Computed values

compound	symmetry	functional	hole mass in the heaviest direction [mₑ]	holes' distance to the next band at their edge [eV]	holes' least distance to the next band, among the states near their edge [eV]
InAlTeO$_{6}$	P312	a calculation of effective masses (r²SCAN on HSE06's structure, without spin-orbit coupling)	20.01	0.48	0.01